Calculated properties

a film of Ce(001) on β-YF3-type YF3(010) was studied in r²SCAN+rVV10 with HSE06 band edges, where its Schottky barrier Φn equals 2.51 eV. Within DFT (r2SCAN), Fe3Co2Al3 in No. 160 is found to have a Fe–Co nearest-neighbor distance of 2.43 Å, a Co–Al nearest-neighbor distance of 2.44 Å, a Fe–Al nearest-neighbor distance of 2.44 Å and a nearest-neighbour spacing d(Fe–Fe) of 2.44 Å. HgPuO4 in No. 14 was studied in DFT (r2SCAN), where its electron band mass equals 3.20 m_e. Within r²SCAN+rVV10, orthorhombic MoO3(100) with a hexagonal Na3Sb(0001) overlayer is found to have a work of separation W_sep of 0.997 J m-2, a shortest distance across the interface of 2.30 Å and an interface dipole potential step ΔV of -3.63 eV. Within DFT (r2SCAN), LuCo5P3 in Pnma is found to have a lutetium 5d occupation number per atom of 2.6, a lutetium 4f occupation number per atom of 14, a DOS-weighted average of E − EF over occupied Lu 4f states of -4.58 eV, a cobalt 3d occupation number per atom of 7.9, a DOS-weighted average of E − EF over occupied Co 3d states of -2.22 eV and a phosphorus 3p occupation number per atom of 3.7. Na4PaO5 in No. 87 was studied in DFT (r2SCAN), where its partial DOS of Pa 6d states at EF per eV and Pa atom equals 0.010, its partial DOS of Pa 5f states at EF per eV and Pa atom equals 0.56 and its partial DOS of O 2p states at EF per eV and O atom equals 0.80. Within r²SCAN+rVV10, melt-quenched amorphous Ta0.5Bi0.3Al0.12Nb0.08O2.08 (remark: a learned potential made the glass) is found to have a harmonic cV at 500 K of 0.345 kJ/(kg K) and a harmonic cV at 600 K of 0.357 kJ/(kg K). ordered ZnGeP1.5Sb0.5 in No. 5 was studied in DFT (r2SCAN), where its ρ equals 4.672 g/cm^3, its ⟨dNN⟩ equals 2.381 Å, its cell length a equals 12.36 Å, its lattice constant b equals 5.598 Å, its cell parameter along the c axis equals 5.634 Å and its conventional unit cell angle β equals 116.5 deg. Ca3LaY3O9 in No. 146 was studied in DFT (PBEsol), where its elastic constant C33 equals 205.1 GPa, its elastic constant C44 equals 19.00 GPa, its Poisson's ratio (Hill) equals 0.348, its longitudinal acoustic velocity (polycrystalline average) equals 5.976 km/s, its polycrystalline shear wave velocity equals 2.882 km/s and its θD^el equals 388.4 K. Ca2Au3Zn in Cm was studied in DFT (r2SCAN), where its average net Bader charge per Ca atom equals 1.44 e, its average net Bader charge per Au atom equals -0.99 e and its average net Bader charge per Zn atom equals 0.09 e. TlAc2OsO8 in No. 2 was studied in r²SCAN shifted to the HSE06 gap, where its calculated absorption threshold measured from the band-gap energy equals 0.11 eV, its direct absorption edge (α = 10 μm⁻¹) equals 2.11 eV, its linear absorption coefficient (direct transitions, 589 nm) equals 9.9 per μm and its ideal solar cell efficiency η (thickness L = 0.5 μm, direct absorption) equals 24.9 %. Within DFT (r2SCAN), CaYAgIn in F-43m is found to have a formation energy per atom of -0.46 eV/atom. Within DFT (r2SCAN), PdN2F2 in No. 12 is found to have a non-SOC r2SCAN band gap of 1.09 eV. Ti3WC4 in I4/mmm was studied in DFT (r2SCAN), where its calculated VBM–CBM gap equals 0.00 eV. Cs3SrGe2Cl9 in No. 164 was studied in r²SCAN+rVV10, where its E_above_hull equals 39 meV atom⁻¹, its atomization energy per atom equals 3.55 eV/atom and its ρ equals 3.39 g/cm^3. Within DFT (r2SCAN), the (010) surface of CsGaHf2O6 in Immm is found to have a surface ionization energy of 3.63 eV.